Simulation summary

Task: estimate the HSE06 result for Ge₂VO₆ (space group P2₁/c, No. 14).
Answer: largest magnitude of the magnetisation integrated over one V-centred atomic sphere 0.76 Bohr magnetons

Task: estimate the optB88-vdW result for Al₃BN₂P₂ (space group P4̄m2, No. 115).
Answer: formation energy from the elements -0.98 eV per atom

Q: What does r2SCAN give for Sr2CaPtO6 (space group P21/c) (at 300 K)?
A: The κph is 2.5 W/(m·K), the κ_lat without phonon-isotope scattering is 2.5 W/(m·K), the phonon thermal conductivity κph in grains of size 100 nm is 1.9 W/(m·K), the phonon thermal diffusivity is 1.0 mm²/s, the volumetric specific heat at constant volume is 2.45 MJ/(m³ K) and the Cv-weighted anharmonic phonon linewidth as % of frequency is 3.0.

Q: What does r2SCAN give for La2Ag2GeSi (space group P3m1)?
A: The orbital-resolved DOS at EF for La 5d (eV⁻¹ per La atom) is 0.20, the orbital-resolved DOS at EF for La 4f (eV⁻¹ per La atom) is 0.015, the orbital-resolved DOS at EF for Ag 4d (eV⁻¹ per Ag atom) is 0.022, the orbital-resolved DOS at EF for Ge 4s (eV⁻¹ per Ge atom) is 0.002, the orbital-resolved DOS at EF for Ge 4p (eV⁻¹ per Ge atom) is 0.052 and the orbital-resolved DOS at EF for Si 3p (eV⁻¹ per Si atom) is 0.062.

Q: What does r2SCAN give for PdIrSi₂ (space group Pmc2₁, No. 26)?
A: The orbital-resolved DOS at EF for Ir 5d (eV⁻¹ per Ir atom) is 0.23, the orbital-resolved DOS at EF for Pd 4d (eV⁻¹ per Pd atom) is 0.14 and the orbital-resolved DOS at EF for Si 3p (eV⁻¹ per Si atom) is 0.16.

Task: estimate the HSE06 result for K₂BrCl (space group R3̄m, No. 166).
Answer: computed minimum direct band gap 5.86 eV, computed E_gap with SO coupling 5.70 eV and computed min. direct gap (incl. SOC) 5.70 eV

Q: What does PET-MAD-S 1.6 (machine-learned potential) give for Ga₂Pd₅Mg (space group I4/mmm, No. 139) (remark: without LO-TO splitting)?
A: The maximum zone-center phonon frequency (no LO-TO splitting) is 251 cm-1.

Task: estimate the r2SCAN+rVV10 shifted to the HSE06 gap result for MnRaSbF (space group P4/nmm, No. 129).
Answer: computed excess of the optical onset over the energy gap 0.01 eV, direct-transition absorption onset at α = 10 × 10⁴ cm⁻¹ 2.40 eV, direct optical absorption coefficient α at λ = 589 nm 4.1 per μm and ideal solar conversion efficiency of a 0.5 micron thick PV cell without phonon-assisted absorption 29.3 %

Q: What does r2SCAN+rVV10 give for Li₂CsSbS₄ (space group I4̄2m, No. 121)?
A: The hole eff. mass (ab plane) is 1.7 m_0 and the c-axis hole effective mass is 5.8 m_0.

Q: What does r2SCAN give for a Ge–B defect pair (GeSi–BC) in 4H-silicon carbide?
A: The Eb for (B_C-Ge_Si)• formed from B_C• + Ge_Si× (> 0 is attractive) is 0.20 eV, the Eb for (B_C-Ge_Si)× formed from B_C× + Ge_Si× (> 0 is attractive) is 0.19 eV and the Eb for (B_C-Ge_Si)′ formed from B_C′ + Ge_Si× (> 0 is attractive) is 0.17 eV.

Q: What does LDA give for the (10-11) surface of Mg2Sc2Pt3 (space group R-3m) (11.6 Å film)?
A: The electronic density of states near the Fermi level (within about 0.2 eV) is 0.501 states/eV per atom.

Q: What does r2SCAN give for aeschynite-type calcium metatantalate?
A: The mass-specific heat capacity at 300 K is 0.347 J/(g K).